{"compound": "KHSi2O5", "space_group": "Pnma", "method": "DFT (r2SCAN)", "hull distance [meV per atom]": 0.0, "atomization energy per atom [eV/atom]": 5.55, "theoretical density [g/cm3]": 2.43, "expt.": "KHSi2O5 (orthorhombic): density 2.417 g/cm³ (listed as specific gravity)"}
{"compound": "cubic Ti2WAl", "space_group": "Fm-3m", "system": "neutral Al on the W site, vs. pure elements, 32 atoms/cell", "method": "DFT (r2SCAN)", "remark": "doubtful", "defect formation enthalpy ΔHf [eV]": -1.3}
{"compound": "Co84Ta10W6 metallic glass", "method": "DFT (r2SCAN)", "remark": "a learned potential made the glass; some cells are partly ordered", "mass per unit volume [g/cm3]": 11.0}
{"compound": "orthorhombic DyNi(SO4)(OH)3", "space_group": "Pnma", "method": "r2SCAN+U", "total magnetization excluding 4f moments [μB per formula unit]": 0.00}